Computed values

With r2SCAN, we obtain for Ba3Lu2Y2O9 (R3) a volume of the conventional unit cell (hexagonal axes) of 794.9 Å³ and a number of atoms in the cell of 48. With PET-OMat-S (machine-learned potential), we obtain for CoNiSi₂ (P2₁) a unit cell volume (Z = 2) of 88.69 Å³. With r2SCAN, we obtain for PbZn(SeO₄)₂ (R3̄) a conventional cell volume (hexagonal axes) of 466.2 Å³, a number of atoms in the cell of 36 and a volume per atom of 12.95 Å³. Calculations on 2H-AuAlO2 (P63/mmc) with r2SCAN+rVV10 yield a volume of the conventional unit cell (8 atoms) of 88.24 Å³. Calculations on YScInN₃ (Pmmn) with PET-OMat-S (machine-learned potential) yield a cell volume V (12 atoms) of 157.4 Å³. Calculations on RuPdP (F4̄3m) with r2SCAN yield a conventional cell volume (Z = 4) of 171.7 Å³ and a volume per atom of 14.31 Å³. Calculations on LuB2C (Pbam) with r2SCAN+D4 yield a cell volume V of 159.8 Å³ and a number of atoms in the cell of 16. With HSE03+SOC, we obtain for CsAgHgSe2 (I-4m2) a cell volume V of 298.0 Å³, a number of formula units Z of 2 and a volume per atom of 29.80 Å³. With r2SCAN+rVV10, we obtain for CdSn₄Te₅ (Immm) a cell volume V of 616.2 Å³, a number of atoms in the cell of 20 and a volume per atom of 30.81 Å³. With r2SCAN+rVV10, we obtain for MoTeF₁₀ (P2₁) a cell volume V (Z = 2) of 348.7 Å³ and a volume per atom of 14.53 Å³. With r2SCAN+rVV10, we obtain for NaTlO₂ (R3̄m) a unit cell volume (hexagonal axes, 12 atoms) of 158.5 Å³. Calculations on In5PSb4 (R3m) with PBE+D3 yield a unit cell volume (hexagonal axes) of 1014 Å³ and a number of atoms in the cell of 30. Calculations on PbSiCSn (Pmn2₁) with MACE-MPA-0 (machine-learned potential) yield a unit cell volume of 170.2 Å³ and a number of formula units Z of 2. With HSE06, we obtain for CaNb₂IrPt (Fmm2) a volume of the conventional unit cell of 415.5 Å³, a number of atoms in the cell of 20 and a volume per atom of 20.77 Å³. With PBEsol, we obtain for Ag₄CuIn (P3m1) a unit-cell volume (Z = 1) of 100.8 Å³. With HSE06, we obtain for BaWO₃F₂ (Ama2) a unit-cell volume of 471.5 Å³, a number of atoms in the cell of 28 and a volume per atom of 16.84 Å³.